| crystal | space group | functional | result |
|---|---|---|---|
| B2Os3Sm | P6/mmm | r²SCAN | volume of the unit cell (6 atoms) 81.06 Å³ |
| Mo2NbS8W | P3m1 | PBE+D3(BJ) | unit-cell volume (Z = 1) 211.2 Å³ |
| NbP2Ta | P-6m2 | PBE | cell volume 63.94 Å³; number of formula units Z 1; volume per atom 15.98 Å³ |
| Mn2Sb2Zn | Amm2 | r²SCAN | volume of the unit cell (10 atoms) 209.1 Å³; volume per atom 20.91 Å³ |
| Pt2Ta5 | I4/mmm | r²SCAN | unit cell volume (Z = 2) 242.1 Å³; volume per atom 17.30 Å³ |
| Hf2O8SiW | I-4m2 | PBE | unit cell volume (Z = 2) 287.7 Å³ |
| SrLaCuGaO5 | Cm | r²SCAN | unit cell volume (Z = 4) 487.8 Å³; volume per atom 13.55 Å³ |
| BeCuGaSe3 | Cm | r²SCAN | cell volume V 242.5 Å³; number of atoms in the cell 12; volume per atom 20.21 Å³ |
| Ca2Na3O6Ta | Fddd | PBEsol | unit cell volume 1211 Å³; number of atoms in the cell 96 |
| RbCuF3 | Pm-3m | LDA | conventional cell volume 63.44 Å³; number of formula units Z 1; volume per atom 12.69 Å³ |
| CaHf3S6F2 | R-3m | r2SCAN+rVV10 | conventional cell volume (hexagonal axes, Z = 3) 738.4 Å³ |
| NiPb3Y5 | P63/mcm | r²SCAN | volume of the unit cell 486.4 Å³; number of atoms in the cell 18; volume per atom 27.02 Å³ |